{"compound": "Ti3TeSe3", "space_group": "C2/m, monoclinic", "system": "chemically disordered alloy", "method": "r²SCAN+rVV10", "ΔH_mix [meV/atom]": 18.5, "regular solution parameter Ω [eV per shared site]": 0.173, "net spin moment m_s [μ_B/atom]": 0.12, "D_calc [g/cm³]": 5.73, "V/V_Vegard − 1 [%]": 0.4}
{"compound": "B0.969Ga0.031P", "space_group": "F-43m, cubic", "system": "chemically disordered alloy", "method": "r²SCAN", "ΔH_mix [meV/atom]": 28.6, "regular solution parameter Ω [eV per shared site]": 1.920, "D_calc [g/cm³]": 3.04, "V/V_Vegard − 1 [%]": 0.0}
{"compound": "Pt2Si0.75Sn2.25", "space_group": "P6_3/mmc, hexagonal", "system": "chemically disordered alloy", "method": "r²SCAN", "ΔH_mix [meV/atom]": 44.8, "regular solution parameter Ω [eV per shared site]": 0.398, "D_calc [g/cm³]": 11.12, "V/V_Vegard − 1 [%]": 1.0}
{"compound": "Ni0.938Cr0.062O", "space_group": "Fm-3m", "system": "random alloy", "method": "r²SCAN+U", "ΔH_mix [meV/atom]": 15.8, "regular solution parameter Ω [eV per shared site]": 0.538, "D_calc [g/cm³]": 6.68, "V/V_Vegard − 1 [%]": -1.0}
{"compound": "MoS1.5Te0.5", "space_group": "P63/mmc", "system": "random alloy", "method": "r²SCAN+rVV10", "ΔH_mix [meV/atom]": 22.5, "regular solution parameter Ω [eV per shared site]": 0.180, "D_calc [g/cm³]": 5.64, "V/V_Vegard − 1 [%]": 3.0}
{"compound": "YGeSi (26.7% Si)", "space_group": "Cmcm, orthorhombic", "system": "chemically disordered alloy", "method": "r²SCAN", "ΔH_mix [meV/atom]": 3.3, "regular solution parameter Ω [eV per shared site]": 0.034, "D_calc [g/cm³]": 5.54, "V/V_Vegard − 1 [%]": -0.1}
{"compound": "Cr0.75Zr0.25B2", "space_group": "P6/mmm", "system": "random alloy", "method": "r²SCAN", "ΔH_mix [meV/atom]": 77.3, "regular solution parameter Ω [eV per shared site]": 1.238, "D_calc [g/cm³]": 5.40, "V/V_Vegard − 1 [%]": 1.9}
{"compound": "Fe1.5Ti0.5O3", "space_group": "R-3c", "system": "random alloy", "method": "r²SCAN+U", "ΔH_mix [meV/atom]": -57.8, "regular solution parameter Ω [eV per shared site]": -0.771, "D_calc [g/cm³]": 4.99, "V/V_Vegard − 1 [%]": 0.5}
{"compound": "Ni2.25Nb0.75P", "space_group": "I-4", "system": "random alloy", "method": "r²SCAN", "remark": "The cell didn't keep the structure that is given, since its atoms moved up to 1.5 Å from their sites and it was strained by 15%, so its values are those of a distorted form", "ΔH_mix [meV/atom]": 47.1, "regular solution parameter Ω [eV per shared site]": 0.335, "D_calc [g/cm³]": 7.85, "V/V_Vegard − 1 [%]": 6.5}
{"compound": "Hf0.9Ti0.1S3", "space_group": "P2_1/m, monoclinic", "system": "chemically disordered alloy", "method": "r²SCAN+rVV10", "ΔH_mix [meV/atom]": 2.2, "regular solution parameter Ω [eV per shared site]": 0.097, "D_calc [g/cm³]": 5.36, "V/V_Vegard − 1 [%]": 0.1}
{"compound": "Lu0.125Bi0.875VO4", "space_group": "I4_1/amd, tetragonal", "system": "chemically disordered alloy", "method": "r²SCAN", "ΔH_mix [meV/atom]": 2.8, "regular solution parameter Ω [eV per shared site]": 0.155, "D_calc [g/cm³]": 6.27, "V/V_Vegard − 1 [%]": 0.0}
{"compound": "Ni0.625Co0.375O", "space_group": "Fm-3m, cubic", "system": "chemically disordered alloy", "method": "r²SCAN+U", "ΔH_mix [meV/atom]": 4.1, "regular solution parameter Ω [eV per shared site]": 0.035, "D_calc [g/cm³]": 6.64, "V/V_Vegard − 1 [%]": 0.1}
{"compound": "Cu2Ge0.467Sn0.533Te3", "space_group": "Imm2, orthorhombic", "system": "chemically disordered alloy", "method": "r²SCAN+rVV10", "ΔH_mix [meV/atom]": 2.0, "regular solution parameter Ω [eV per shared site]": 0.049, "D_calc [g/cm³]": 6.14, "V/V_Vegard − 1 [%]": 0.0}
{"compound": "LuV0.5As0.5O4", "space_group": "I4_1/amd, tetragonal", "system": "chemically disordered alloy", "method": "r²SCAN", "ΔH_mix [meV/atom]": -0.5, "regular solution parameter Ω [eV per shared site]": -0.013, "D_calc [g/cm³]": 6.60, "V/V_Vegard − 1 [%]": 0.0}
{"compound": "La0.875Y0.125VO3", "space_group": "P21/c", "system": "random alloy", "method": "r²SCAN+U", "ΔH_mix [meV/atom]": 7.6, "regular solution parameter Ω [eV per shared site]": 0.349, "net spin moment m_s [μ_B/atom]": 0.00, "D_calc [g/cm³]": 6.37, "V/V_Vegard − 1 [%]": 0.3}
{"compound": "Ca(V0.375Sc0.625)2O4", "space_group": "P2_1/c, monoclinic", "system": "chemically disordered alloy", "method": "r²SCAN+U", "ΔH_mix [meV/atom]": 10.5, "regular solution parameter Ω [eV per shared site]": 0.157, "D_calc [g/cm³]": 4.17, "V/V_Vegard − 1 [%]": 0.1}
{"compound": "Ge(Se0.1095S0.8905)2", "space_group": "I-42d, tetragonal", "system": "chemically disordered alloy", "method": "r²SCAN+rVV10", "ΔH_mix [meV/atom]": 2.4, "regular solution parameter Ω [eV per shared site]": 0.037, "D_calc [g/cm³]": 3.43, "V/V_Vegard − 1 [%]": 0.3}
{"compound": "Ge0.5In0.5Te", "space_group": "Fm-3m", "system": "random alloy", "method": "r²SCAN+rVV10", "ΔH_mix [meV/atom]": 9.9, "regular solution parameter Ω [eV per shared site]": 0.079, "D_calc [g/cm³]": 6.53, "V/V_Vegard − 1 [%]": 0.8}
{"compound": "Bi0.75Sb0.25O2", "space_group": "C2/c", "system": "random alloy", "method": "r²SCAN", "ΔH_mix [meV/atom]": 1.4, "regular solution parameter Ω [eV per shared site]": 0.023, "D_calc [g/cm³]": 8.68, "V/V_Vegard − 1 [%]": 0.3}
{"compound": "Y0.476Mg0.524NiSb", "space_group": "F-43m, cubic", "system": "chemically disordered alloy", "method": "r²SCAN", "ΔH_mix [meV/atom]": 45.5, "regular solution parameter Ω [eV per shared site]": 0.547, "D_calc [g/cm³]": 6.55, "V/V_Vegard − 1 [%]": 1.4}
{"compound": "Sr3V1.25Ti0.75O7", "space_group": "I4/mmm, tetragonal", "system": "chemically disordered alloy", "method": "r²SCAN+U", "ΔH_mix [meV/atom]": -3.4, "regular solution parameter Ω [eV per shared site]": -0.086, "D_calc [g/cm³]": 5.16, "V/V_Vegard − 1 [%]": 0.0}
{"compound": "CaZn3.7Ni1.3", "space_group": "P6/mmm", "system": "random alloy", "method": "r²SCAN", "ΔH_mix [meV/atom]": -45.8, "regular solution parameter Ω [eV per shared site]": -0.286, "net spin moment m_s [μ_B/atom]": 0.00, "D_calc [g/cm³]": 6.22, "V/V_Vegard − 1 [%]": -0.5}
{"compound": "CuGa0.125B0.875Se2", "space_group": "I-42d", "system": "random alloy", "method": "r²SCAN", "ΔH_mix [meV/atom]": 14.7, "regular solution parameter Ω [eV per shared site]": 0.537, "D_calc [g/cm³]": 5.69, "V/V_Vegard − 1 [%]": 0.0}
{"compound": "Fe0.25Ti0.75Pt3", "space_group": "Pm-3m, cubic", "system": "chemically disordered alloy", "method": "r²SCAN", "ΔH_mix [meV/atom]": -16.9, "regular solution parameter Ω [eV per shared site]": -0.360, "D_calc [g/cm³]": 17.63, "V/V_Vegard − 1 [%]": 0.0}
{"compound": "Cu2SiSe2.25S0.75", "space_group": "Cc, monoclinic", "system": "chemically disordered alloy", "method": "r²SCAN", "ΔH_mix [meV/atom]": 6.2, "regular solution parameter Ω [eV per shared site]": 0.067, "D_calc [g/cm³]": 4.99, "V/V_Vegard − 1 [%]": -0.1}
{"compound": "LaLu0.5Rh0.5O3", "space_group": "Pnma, orthorhombic", "system": "chemically disordered alloy", "method": "r²SCAN", "ΔH_mix [meV/atom]": 15.9, "regular solution parameter Ω [eV per shared site]": 0.318, "D_calc [g/cm³]": 8.00, "V/V_Vegard − 1 [%]": -0.2}
{"compound": "LuV0.25Rh0.75O3", "space_group": "Pnma, orthorhombic", "system": "chemically disordered alloy", "method": "r²SCAN+U", "ΔH_mix [meV/atom]": -0.4, "regular solution parameter Ω [eV per shared site]": -0.012, "net spin moment m_s [μ_B/atom]": 0.10, "D_calc [g/cm³]": 9.42, "V/V_Vegard − 1 [%]": 0.0}
{"compound": "V0.5Pd0.5F3", "space_group": "C2/c, monoclinic", "system": "chemically disordered alloy", "method": "r²SCAN+U", "ΔH_mix [meV/atom]": -14.1, "regular solution parameter Ω [eV per shared site]": -0.225, "D_calc [g/cm³]": 4.39, "V/V_Vegard − 1 [%]": 1.1}
{"compound": "Ca3Ge0.381Sn0.619O", "space_group": "Pm-3m, cubic", "system": "chemically disordered alloy", "method": "r²SCAN", "ΔH_mix [meV/atom]": 2.7, "regular solution parameter Ω [eV per shared site]": 0.058, "D_calc [g/cm³]": 3.62, "V/V_Vegard − 1 [%]": 0.0}
{"compound": "(Co0.25Rh0.75)2MnGe", "space_group": "Fm-3m, cubic", "system": "chemically disordered alloy", "method": "r²SCAN", "ΔH_mix [meV/atom]": -0.1, "regular solution parameter Ω [eV per shared site]": -0.002, "net spin moment m_s [μ_B/atom]": 1.26, "D_calc [g/cm³]": 9.74, "V/V_Vegard − 1 [%]": 0.9}
{"compound": "In0.75Mo0.25N", "space_group": "P6_3mc, hexagonal", "system": "chemically disordered alloy", "method": "r²SCAN", "remark": "The cell didn't keep the structure that is given, since its atoms moved up to 1.2 Å from their sites, so its values are those of a distorted form", "ΔH_mix [meV/atom]": 128.6, "regular solution parameter Ω [eV per shared site]": 1.372, "net spin moment m_s [μ_B/atom]": 0.07, "D_calc [g/cm³]": 6.84, "V/V_Vegard − 1 [%]": 3.1}
{"compound": "Bi12Ti0.667Sn0.333O20", "space_group": "I23, cubic", "system": "chemically disordered alloy", "method": "r²SCAN", "ΔH_mix [meV/atom]": 0.0, "regular solution parameter Ω [eV per shared site]": 0.003, "D_calc [g/cm³]": 8.99, "V/V_Vegard − 1 [%]": 0.0}